DFT results

Task: estimate the r²SCAN result for intermetallic Y₈NiZn₂ [C2/m].
Answer: closest Y–Zn contact distance 2.83 Å and closest Y–Ni contact distance 2.92 Å

Q: What does r²SCAN give for Ta2Nb7 [C2/m]?
A: The smallest niobium–niobium separation d_min is 2.82 Å and the closest Ta–Nb contact distance is 2.86 Å.

Q: What does r²SCAN+rVV10 give for Sn₄TeSe₄ [I4/m]?
A: The closest Sn–Se contact distance is 2.81 Å and the closest Sn–Te contact distance is 2.99 Å.

Q: What does r²SCAN give for strontium hafnium ruthenium oxide (Sr₂HfRuO₆) [Fm3̄m]?
A: The closest Ru–O contact distance is 1.97 Å, the closest Hf–O contact distance is 2.05 Å and the closest Sr–O contact distance is 2.84 Å.

Task: estimate the r²SCAN result for Na₂NiSeS [Cmc2₁].
Answer: closest Ni–S contact distance 2.23 Å, closest Ni–Se contact distance 2.34 Å and closest Na–S contact distance 2.80 Å

Task: estimate the r²SCAN result for intermetallic YAu₈Al₄ [I4/mmm].
Answer: closest Au–Al contact distance 2.68 Å and closest Y–Au contact distance 2.95 Å

Q: What does r²SCAN+rVV10 give for intermetallic SrCa₅Bi₆ [P2/m]?
A: The smallest bismuth–bismuth separation d_min is 3.15 Å, the closest Ca–Bi contact distance is 3.35 Å and the closest Sr–Bi contact distance is 3.47 Å.

Task: estimate the r²SCAN+rVV10 result for La₄PBr₅ [C2/m].
Answer: closest La–P contact distance 2.79 Å and closest La–Br contact distance 3.04 Å

Q: What does r²SCAN+rVV10 give for potassium thallium neptunium telluride (K₃TlNp₂Te₆) [C2/m]?
A: The closest Np–Te contact distance is 3.09 Å, the closest Tl–Te contact distance is 3.31 Å and the closest K–Te contact distance is 3.39 Å.

Q: What does r²SCAN+rVV10 give for C₁₀H₁₄N₂O₆ [C2]?
A: The closest H–O contact distance is 0.98 Å, the closest C–H contact distance is 1.08 Å, the closest C–O contact distance is 1.22 Å and the closest C–N contact distance is 1.36 Å.

Task: estimate the r²SCAN result for intermetallic CrPt₁₂Cu₃ [P4/mmm].
Answer: closest Pt–Cu contact distance 2.72 Å, smallest platinum–platinum separation d_min 2.73 Å and closest Cr–Pt contact distance 2.74 Å

Q: What does r²SCAN give for vanadium chromium germanide (VCr₂Ge) [P4₂/mmc]?
A: The smallest chromium–chromium separation d_min is 2.33 Å, the smallest vanadium–vanadium separation d_min is 2.33 Å and the closest Cr–Ge contact distance is 2.61 Å.

Task: estimate the r²SCAN result for intermetallic TiVMo [Imma].
Answer: closest V–Mo contact distance 2.55 Å and closest Ti–V contact distance 2.98 Å

Task: estimate the r²SCAN result for EuAl₃(BO₃)₄ (europium aluminum borate) [C2].
Answer: closest B–O contact distance 1.36 Å, closest Al–O contact distance 1.84 Å and closest Eu–O contact distance 2.33 Å

Q: What does r²SCAN+U+rVV10 give for NaAg2CrBr6 [R3]?
A: The closest Cr–Br contact distance is 2.52 Å, the closest Ag–Br contact distance is 2.74 Å and the closest Na–Br contact distance is 2.85 Å.

Q: What does r²SCAN give for YB₂C [P4₂/mbc]?
A: The closest B–C contact distance is 1.60 Å and the closest Y–C contact distance is 2.60 Å.

Task: estimate the r²SCAN result for strontium manganese copper phosphide (Sr₃Mn₂Cu₂P₄) [P3̄m1].
Answer: closest Cu–P contact distance 2.38 Å, closest Mn–P contact distance 2.40 Å and closest Sr–P contact distance 3.09 Å

Task: estimate the r²SCAN result for intermetallic MgMn₃Rh₄ [Pmmm].
Answer: closest Mn–Rh contact distance 2.61 Å and closest Mg–Rh contact distance 2.63 Å

Q: What does r²SCAN+rVV10 give for cesium rubidium vanadium sulfide (CsRbVS₃) [C2/m]?
A: The closest V–S contact distance is 2.14 Å, the closest Rb–S contact distance is 3.31 Å and the closest Cs–S contact distance is 3.47 Å.

Q: What does r²SCAN+U give for La2CoAlO6 [R-3]?
A: The closest Al–O contact distance is 1.90 Å, the closest Co–O contact distance is 1.92 Å and the closest La–O contact distance is 2.49 Å.

Q: What does r²SCAN give for HfTi4Ru5 [P4/mmm]?
A: The closest Ti–Ru contact distance is 2.66 Å and the closest Hf–Ru contact distance is 2.76 Å.

Task: estimate the r²SCAN result for silver bismuth tin selenide (Ag₂BiSnSe₄) [R3m].
Answer: closest Ag–Se contact distance 2.72 Å, closest Sn–Se contact distance 2.84 Å and closest Bi–Se contact distance 2.92 Å

Task: estimate the r²SCAN+rVV10 result for lanthanum oxide (La₄O) [Pm3̄m].
Answer: closest La–O contact distance 2.58 Å and smallest lanthanum–lanthanum separation d_min 3.65 Å

Q: What does r²SCAN give for palladium bismuth antimonide (Pd₃BiSb₂) [Cmcm]?
A: The closest Pd–Sb contact distance is 2.73 Å and the closest Pd–Bi contact distance is 2.84 Å.

Task: estimate the r²SCAN+rVV10 result for ReBr4 [C2/m].
Answer: closest Re–Br contact distance 2.45 Å

Q: What does r²SCAN give for intermetallic YRh₂Pd₃ [Cmmm]?
A: The smallest rhodium–rhodium separation d_min is 2.58 Å, the closest Rh–Pd contact distance is 2.62 Å and the closest Y–Pd contact distance is 3.01 Å.

Task: estimate the r²SCAN result for niobium palladium phosphide (Nb₅Pd₄P₄) [I4/m].
Answer: closest Pd–P contact distance 2.36 Å and closest Nb–P contact distance 2.58 Å

Task: estimate the r²SCAN+U result for Mn₄OF₆ [P6₃mc].
Answer: closest Mn–O contact distance 1.95 Å and closest Mn–F contact distance 2.09 Å

Q: What does r²SCAN+rVV10 give for SrLaAuSe₂S [Cmcm]?
A: The closest Au–S contact distance is 2.59 Å, the closest Au–Se contact distance is 2.61 Å, the closest La–S contact distance is 2.92 Å and the closest Sr–S contact distance is 3.01 Å.

Q: What does r²SCAN give for rubidium sodium plutonium fluoride (Rb₃Na₂PuF₉) [P3̄m1]?
A: The closest Pu–F contact distance is 2.16 Å, the closest Na–F contact distance is 2.20 Å and the closest Rb–F contact distance is 2.69 Å.

Task: estimate the r²SCAN result for intermetallic SrIr₄Zn₈ [I4/mmm].
Answer: closest Ir–Zn contact distance 2.57 Å and closest Sr–Zn contact distance 2.87 Å

Q: What does r²SCAN give for calcium iridium germanide (CaIr₄Ge₆) [I4̄2m]?
A: The closest Ir–Ge contact distance is 2.40 Å and the closest Ca–Ir contact distance is 3.06 Å.